Simulation summary

| Crystal | Symmetry | Method | Result |
|---|---|---|---|
| Zn7Mo6O24 | P-1 | r2SCAN+U | electron density of states mass 7.3 m_e; effective density of conduction states at 300 K 5e+20 per cm³; distance to the next conduction band of its spin 0.03 eV; hole mass 16 m_e; hole density of states mass 11 m_e; effective density of valence states at 300 K 9.2e+20 per cm³ |
| RbBa2PaS5 | Immm, #71 | r2SCAN+rVV10 | electron density of states mass 7.6 m_e; effective density of conduction states at 300 K 5.3e+20 per cm³; distance to the next conduction band 0.01 eV; hole mass 1.5 m_e; hole density of states mass 4.0 m_e; effective density of valence states at 300 K 2e+20 per cm³ |
| ErCrO4(OH) | P21/c, #14 | r²SCAN | electron density of states mass 12 m_e; effective density of conduction states at 300 K 1e+21 per cm³; distance to the next conduction band 0.00 eV; hole mass 4.3 m_e; hole density of states mass 4.3 m_e; effective density of valence states at 300 K 2.3e+20 per cm³ |
| RuSe2 | Pa-3 | r²SCAN | electron density of states mass 0.33 m_e; effective density of conduction states at 300 K 4.7e+18 per cm³; distance to the next conduction band 1.44 eV; hole mass 1.9 m_e; hole density of states mass 5.6 m_e; effective density of valence states at 300 K 3.4e+20 per cm³ |
| BiOS | I4/mmm, #139 | r2SCAN+rVV10 | electron density of states mass 0.56 m_e; effective density of conduction states at 300 K 1e+19 per cm³; distance to the next conduction band 1.44 eV; hole mass 0.49 m_e; hole density of states mass 4.0 m_e; effective density of valence states at 300 K 2e+20 per cm³ |
| CsKPaBr6 | P-31c, #163 | r2SCAN+rVV10 | electron density of states mass 22 m_e; effective density of conduction states at 300 K 2.6e+21 per cm³; distance to the next conduction band of its spin 0.00 eV; distance to the conduction bottom of the other spin 0.42 eV; hole density of states mass 21 m_e; effective density of valence states at 300 K 2.3e+21 per cm³ |
| Ti2Ru3Sb2 | R3m, #160 | r²SCAN | electron density of states mass 1.6 m_e; effective density of conduction states at 300 K 5.1e+19 per cm³; distance to the next conduction band 0.36 eV; hole mass 0.59 m_e; hole density of states mass 0.88 m_e; effective density of valence states at 300 K 2.1e+19 per cm³ |
| CoGaSe3 | Pnma | r²SCAN | electron density of states mass 2.4 m_e; effective density of conduction states at 300 K 9.3e+19 per cm³; distance to the next conduction band 0.00 eV; hole mass 2.8 m_e; hole density of states mass 6.3 m_e; effective density of valence states at 300 K 4e+20 per cm³ |
| Na2LiAg3Cl6 | C2/m | r²SCAN | electron density of states mass 0.38 m_e; effective density of conduction states at 300 K 6e+18 per cm³; distance to the next conduction band 2.22 eV; hole mass 2.7 m_e; hole density of states mass 7.9 m_e; effective density of valence states at 300 K 5.5e+20 per cm³ |
| Ca5Sn3S11 | P-1, #2 | r2SCAN+rVV10 | electron density of states mass 0.75 m_e; effective density of conduction states at 300 K 1.6e+19 per cm³; distance to the next conduction band 0.26 eV; hole mass 1.9 m_e; hole density of states mass 3.1 m_e; effective density of valence states at 300 K 1.4e+20 per cm³ |
| UCl3·7H2O | P-1, #2 | r2SCAN+rVV10 | electron density of states mass 0.43 m_e; effective density of conduction states at 300 K 7e+18 per cm³; distance to the next conduction band of its spin 0.08 eV; distance to the conduction bottom of the other spin 0.06 eV; hole density of states mass 26 m_e; effective density of valence states at 300 K 3.2e+21 per cm³ |
| Mg3(SO4)2(OH)2 | P43212, #96 | r²SCAN | electron density of states mass 0.50 m_e; effective density of conduction states at 300 K 9e+18 per cm³; distance to the next conduction band 0.83 eV; hole mass 5.6 m_e; hole density of states mass 9.1 m_e; effective density of valence states at 300 K 6.9e+20 per cm³ |
| Sr8P5H | I-4 | r2SCAN+rVV10 | electron density of states mass 3.1 m_e; effective density of conduction states at 300 K 1.4e+20 per cm³; distance to the next conduction band 0.22 eV; hole mass 1.2 m_e; hole density of states mass 2.9 m_e; effective density of valence states at 300 K 1.2e+20 per cm³ |
| TaO2 | P21/c | r²SCAN | electron density of states mass 0.74 m_e; effective density of conduction states at 300 K 1.6e+19 per cm³; distance to the next conduction band 0.00 eV; hole mass 1.8 m_e; hole density of states mass 1.9 m_e; effective density of valence states at 300 K 6.7e+19 per cm³ |
| Fe3CrSn2(PO4)6 | R3 | r2SCAN+U | electron density of states mass 14 m_e; effective density of conduction states at 300 K 1.4e+21 per cm³; distance to the next conduction band of its spin 0.01 eV; distance to the conduction bottom of the other spin 0.46 eV; hole mass 7.4 m_e; hole density of states mass 6.0 m_e |
| EuEr2S4 | Pnma | r²SCAN | electron density of states mass 0.74 m_e; effective density of conduction states at 300 K 1.6e+19 per cm³; distance to the next conduction band of its spin 0.26 eV; hole density of states mass 40 m_e; effective density of valence states at 300 K 6.3e+21 per cm³; distance to the next valence band of its spin 0.00 eV |
| BaReF8 | P4/nmm, #129 | r²SCAN | electron density of states mass 26 m_e; effective density of conduction states at 300 K 3.3e+21 per cm³; distance to the next conduction band of its spin 0.00 eV; hole density of states mass 33 m_e; effective density of valence states at 300 K 4.8e+21 per cm³; distance to the next valence band of its spin 0.00 eV |
| ordered MgZr0.5Ti0.5N2 | P2/m, #10 | r²SCAN | electron density of states mass 0.74 m_e; effective density of conduction states at 300 K 1.6e+19 per cm³; distance to the next conduction band 0.06 eV; hole mass 0.60 m_e; hole density of states mass 0.85 m_e; effective density of valence states at 300 K 2e+19 per cm³ |
| Sr2HCl2F | P-4m2, #115 | r²SCAN | electron density of states mass 0.55 m_e; effective density of conduction states at 300 K 1e+19 per cm³; distance to the next conduction band 1.03 eV; hole mass 4.1 m_e; hole density of states mass 9.7 m_e; effective density of valence states at 300 K 7.6e+20 per cm³ |
| C12H18Cl4N2OZn | P-1, #2 | r2SCAN+rVV10 | electron density of states mass 7.4 m_e; effective density of conduction states at 300 K 5e+20 per cm³; distance to the next conduction band 0.00 eV; hole mass 5.3 m_e; hole density of states mass 6.0 m_e; effective density of valence states at 300 K 3.7e+20 per cm³ |
| Ba2(CO3)F2 | Pbcn | r²SCAN | electron density of states mass 1.2 m_e; effective density of conduction states at 300 K 3.3e+19 per cm³; distance to the next conduction band 0.12 eV; hole mass 8.4 m_e; hole density of states mass 8.9 m_e; effective density of valence states at 300 K 6.7e+20 per cm³ |
| ThH2Po | Pmmn | r²SCAN | electron density of states mass 1.3 m_e; effective density of conduction states at 300 K 3.5e+19 per cm³; distance to the next conduction band 0.36 eV; hole mass 0.36 m_e; hole density of states mass 0.45 m_e; effective density of valence states at 300 K 7.5e+18 per cm³ |
| Tl3TcBr7 | Cm, #8 | r2SCAN+rVV10 | electron density of states mass 7.0 m_e; effective density of conduction states at 300 K 4.6e+20 per cm³; distance to the next conduction band of its spin 0.00 eV; hole mass 3.0 m_e; hole density of states mass 4.5 m_e; effective density of valence states at 300 K 2.4e+20 per cm³ |
| Rb2NaUS4 | P2/m | r2SCAN+rVV10 | electron density of states mass 17 m_e; effective density of conduction states at 300 K 1.8e+21 per cm³; distance to the next conduction band of its spin 0.00 eV; hole density of states mass 28 m_e; effective density of valence states at 300 K 3.8e+21 per cm³; distance to the next valence band of its spin 0.24 eV |